hybrid DFT (HSE06) gives an aluminum-for-silicon substitution adjacent to an yttrium-for-hafnium substitution (Al(Si)–Y(Hf)) in hafnon (hafnium silicate) a metastable acceptor ionization energy (0/-1) of 0.44 eV and a metastable (0/-1) defect level below the bottom of the conduction band of 6.80 eV.
DFT (r2SCAN) gives a germanium-for-silicon substitution adjacent to a magnesium-for-silicon substitution (Ge(Si)–Mg(Si)) in β-silicon nitride (remark: Ge_Si–Mg_Si(-4) has rearranged away from the named sites; some electrons of Ge_Si–Mg_Si(-4) may be the host's own; Ge_Si–Mg_Si(-4) may not be converged) a metastable (-3/-4) defect level above the top of the valence band of 3.58 eV.
hybrid DFT (HSE06) gives an oxygen-for-arsenic substitution adjacent to a tin-for-gallium substitution (O(As)–Sn(Ga)) in zinc-blende gallium arsenide a metastable (+2/+1) defect level above the top of the valence band of 0.27 eV, a metastable (+2/+1) defect level below the bottom of the conduction band of 1.08 eV, a metastable (+1/0) defect level above the top of the valence band of 0.16 eV and a metastable donor ionization energy (+1/0) of 1.19 eV.
hybrid DFT (HSE06) gives a germanium-for-aluminum substitution adjacent to a scandium-for-aluminum substitution (Ge(Al)–Sc(Al)) in wurtzite aluminum nitride a metastable (+1/0) defect level above the top of the valence band of 4.88 eV, a metastable donor ionization energy (+1/0) of 0.72 eV, a metastable acceptor ionization energy (0/-1) of 4.34 eV and a metastable (0/-1) defect level below the bottom of the conduction band of 1.26 eV.
DFT (r2SCAN) predicts that a carbon-on-silicon antisite defect adjacent to interstitial fluorine (C(Si)–F(i)) in 4H-silicon carbide (remark: the host may rearrange around C_Si–F_i(+1); the host may rearrange around C_Si–F_i(0); C_Si–F_i can rearrange into a lower defect) has a metastable (+1/0) defect level above the top of the valence band of 1.44 eV.
PBE0 gives Mg on Sc's site next to a vacancy of Sc in cubic Sc2O3 (Ia-3) (remark: Mg_Sc–v_Sc(-4) may not be converged) a metastable (-3/-4) defect level above the top of the valence band of 2.51 eV.
DFT (r2SCAN) predicts that a vacancy on the gallium sublattice (V(Ga)) in IGZO (P2/m, #10) (an ordered alloy) (remark: the host may rearrange around v_Ga(0); v_Ga can rearrange into a lower defect) has a metastable acceptor ionization energy (0/-1) of 0.33 eV.
DFT (r2SCAN) gives a carbon-for-oxygen substitution adjacent to an indium-for-hafnium substitution (C(O)–In(Hf)) in monoclinic hafnium oxide (P2_1/c, #14) (remark: the host may rearrange around C_O–In_Hf(+5)) a metastable (+5/+4) defect level above the top of the valence band of 2.12 eV.
hybrid DFT (HSE06) gives a vacancy on the yttrium sublattice adjacent to interstitial hydrogen (V(Y)–H(i)) in cubic yttrium oxide (remark: the host may rearrange around v_Y–H_i(+1)) a metastable (+1/0) defect level above the top of the valence band of 1.73 eV and a metastable donor ionization energy (+1/0) of 3.93 eV.
DFT (r2SCAN) gives Hf on Si's site next to a vacancy of Si in alpha-quartz SiO2 (P3221) (remark: Hf_Si–v_Si(-4) can rearrange into a lower defect; Hf_Si–v_Si(-4) has rearranged away from the named sites; Hf_Si–v_Si(-4) may not be converged; Hf_Si–v_Si can rearrange into a lower defect) a metastable (-3/-4) defect level above the top of the valence band of 4.96 eV.
hybrid DFT (HSE06) gives a carbon-for-oxygen substitution adjacent to a tin-for-indium substitution (C(O)–Sn(In)) in bixbyite indium oxide (Ia-3, #206) a metastable (+1/0) defect level above the top of the valence band of 2.31 eV and a metastable donor ionization energy (+1/0) of 0.29 eV.
hybrid DFT (HSE06) gives a selenium-for-phosphorus substitution adjacent to a vacancy on the phosphorus sublattice (Se(P)–V(P)) in zinc-blende indium phosphide (F-43m, #216) a metastable (+2/+1) defect level above the top of the valence band of 0.95 eV and a metastable (+2/+1) defect level below the bottom of the conduction band of 0.40 eV.
PBE0 predicts that a tin-for-aluminum substitution (Sn(Al)) in α-alumina has a metastable (+1/0) defect level above the top of the valence band of 6.34 eV and a metastable acceptor ionization energy (0/-1) of 6.09 eV.
DFT (r2SCAN) gives a carbon-for-nitrogen substitution adjacent to interstitial hydrogen (C(N)–H(i)) in zinc-blende boron nitride a metastable (-1/-2) defect level above the top of the valence band of 4.23 eV.
PBE0 predicts that a calcium-for-gallium substitution adjacent to a vacancy on the gallium sublattice (Ca(Ga)–V(Ga)) in beta-gallium oxide (C2/m, #12) (remark: Ca_Ga–v_Ga(-3) may not be converged; Ca_Ga–v_Ga can rearrange into a lower defect) has a metastable (-2/-3) defect level above the top of the valence band of 2.82 eV.
hybrid DFT (HSE06) predicts that Al on Zn's site next to a vacancy of Se in zinc-blende ZnSe (F-43m) (remark: the host may rearrange around Al_Zn–v_Se(0)) has a metastable (+1/0) defect level above the top of the valence band of 2.22 eV and a metastable donor ionization energy (+1/0) of 0.20 eV.
DFT (r2SCAN) predicts that a hafnium-for-lanthanum substitution adjacent to interstitial hydrogen (Hf(La)–H(i)) in A-type lanthanum oxide has a metastable (+1/0) defect level above the top of the valence band of 1.40 eV.
hybrid DFT (HSE06) predicts that a boron-for-beryllium substitution adjacent to a vacancy on the beryllium sublattice (B(Be)–V(Be)) in wurtzite beryllium oxide (P6_3mc, #186) (remark: some electrons of B_Be–v_Be(-5) may be the host's own; B_Be–v_Be(-5) may not be converged) has a metastable (-4/-5) defect level above the top of the valence band of 9.08 eV and a metastable (-4/-5) defect level below the bottom of the conduction band of 0.49 eV.
DFT (r2SCAN) gives a cadmium-for-gallium substitution adjacent to a fluorine-for-nitrogen substitution (Cd(Ga)–F(N)) in wurtzite gallium nitride (P6_3mc, #186) a metastable acceptor ionization energy (0/-1) of 2.30 eV.
hybrid DFT (HSE06) gives an aluminum-for-zinc substitution adjacent to a vacancy on the tellurium sublattice (Al(Zn)–V(Te)) in zinc-blende ZnTe (remark: the host may rearrange around Al_Zn–v_Te(0); Al_Zn–v_Te can rearrange into a lower defect) a metastable (+1/0) defect level above the top of the valence band of 1.60 eV and a metastable donor ionization energy (+1/0) of 0.63 eV.
hybrid DFT (HSE06) gives Si on As's site next to interstitial H in cubic BAs (F-43m) a metastable (-1/-2) defect level above the top of the valence band of 1.57 eV and a metastable (-1/-2) defect level below the bottom of the conduction band of 0.25 eV.
DFT (r2SCAN) predicts that a phosphorus-for-germanium substitution adjacent to a silicon-for-germanium substitution (P(Ge)–Si(Ge)) in hexagonal germanium dioxide (remark: P_Ge–Si_Ge(-1) has rearranged away from the named sites; the host may rearrange around P_Ge–Si_Ge(-1)) has a metastable acceptor ionization energy (0/-1) of 3.98 eV.
hybrid DFT (HSE06) gives Na on Zn's site next to a vacancy of Zn in wurtzite ZnO (P63mc) (remark: the host may rearrange around Na_Zn–v_Zn(0)) a metastable acceptor ionization energy (0/-1) of 1.23 eV and a metastable (0/-1) defect level below the bottom of the conduction band of 1.30 eV.
DFT (r2SCAN) gives a germanium-for-zirconium substitution adjacent to a magnesium-for-zirconium substitution (Ge(Zr)–Mg(Zr)) in m-zirconia a metastable (-1/-2) defect level above the top of the valence band of 0.67 eV, a metastable (-2/-3) defect level above the top of the valence band of 3.38 eV and a metastable (-3/-4) defect level above the top of the valence band of 3.27 eV.